Q: What does PBE give for SiSn (P3m1)?
A: The volume of the conventional unit cell is 222.8 Å³ and the number of formula units Z is 4.